Calculations on recoil-free γ-ray resonance absorption by iridium-193 in IrBi4Br2 [C2/m] with r2SCAN+rVV10 yield an isomeric shift of iridium referred to Ir metal of -0.71 mm/s.